DFT results

Crystal & Symmetry & Method & Result \\
\hline
stannite-type Cu$_2$HgGeS$_4$ & - & SevenNet-l3i5 (machine-learned potential) & conventional cell volume 327.6 Å³; number of atoms in the cell 16; volume per atom 20.48 Å³ \\
SrSn$_2$S$_3$ & P$\bar{3}$m1, #164 & PBEsol & unit-cell volume 150.4 Å³; number of formula units Z 1; volume per atom 25.06 Å³ \\
aluminum orthovanadate & P$\bar{4}$2$_1$m, #113 & PET-OMat-S (machine-learned potential) & volume of the conventional unit cell 120.0 Å³; number of atoms in the cell 12; volume per atom 10.00 Å³ \\
ScCo & Cmcm & r2SCAN & unit cell volume 136.6 Å³; number of formula units Z 4 \\
Pu3Cl3F5 & P-62m & r2SCAN & volume of the conventional unit cell (11 atoms) 257.6 Å³ \\
In$_2$Al$_5$GaTe$_4$S$_4$ & Cm, #8 & HSE06+D3 & unit cell volume 874.8 Å³; number of atoms in the cell 32; volume per atom 27.34 Å³ \\
ZrPd$_2$CoSi$_4$ & Pm, #6 & PBEsol & unit cell volume 115.6 Å³; number of formula units Z 1 \\
La2MgRu2 & C2/c & r2SCAN & cell volume 466.2 Å³; number of formula units Z 4 \\